First-principles data

[r2SCAN+rVV10] Cs2LiAlAs2 in No. 115: total magnetization = 0.00 μB per formula unit